Computed values

With HSE06 + SOC, we obtain for electrons in Hf(SeO3)2 (P21/c) a S at carrier concentration 1e+18 cm⁻³ and T = 600 K of -656 uV/K, a S at carrier concentration 1e+19 cm⁻³ and T = 600 K of -459 uV/K, a S at carrier concentration 1e+20 cm⁻³ and T = 600 K of -269 uV/K and a S at carrier concentration 1e+21 cm⁻³ and T = 600 K of -117 uV/K.

Calculations on electrons in PbS (Pnma) with r2SCAN + SOC (remark: The undoped crystal's own electrons and holes change the coefficient by 10 μV/K or more up to 10¹⁸ per cm³ at 900 K, and the second set's often at heavier doping and lower temperature too. Those values hang on the gap, and on giving electrons and holes the same relaxation time. r2SCAN usually makes a gap too narrow. HSE06 gives these bands a gap of 1.31 eV) yield a maximum PF/τ at 300 K of 20 ×10¹⁰ W/(m K² s), a maximum PF/τ at 600 K of 54 ×10¹⁰ W/(m K² s) and a maximum PF/τ at 900 K of 88 ×10¹⁰ W/(m K² s).

With WC, we obtain for trigonal Ca1 Pb2 S3 (P-3m1) a hole effective mass (harmonic mean over directions) of 0.254 m_e.

Calculations on AuBO3 (P21/c) with r2SCAN+rVV10 yield a mean Au Bader volume of 17.2 Å³, a mean B Bader volume of 1.6 Å³ and a mean O Bader volume of 13.0 Å³.